DFT results

| Crystal | Symmetry | System | Theory | Remark | Result |
|---|---|---|---|---|---|
| MnFe3PtNi | Pmm2 | under 5 GPa pressure | r²SCAN | doubtful | V/N 13 Å³ per atom |
| HfV2F8 | C2/m | - | r²SCAN+U | - | main component Vzz of the EFG tensor at Hf 20.9 ×10²¹ V/m²; electric field gradient asymmetry η at the hafnium nucleus 0.11; Hf quadrupolar coupling constant CQ (absolute value) 1706 MHz; highest NQR transition frequency for Hf 365 MHz; main component Vzz of the EFG tensor at V 2.05 ×10²¹ V/m²; electric field gradient asymmetry η at the vanadium nucleus 0.35 |